First-principles data

With SevenNet-0 (machine-learned potential), we obtain for rhombohedral Sc₂In₂AlGa₃O₁₂ (space group #146) a volume of the unit cell (hexagonal axes) of 662.8 Å³ and a number of atoms in the cell of 60.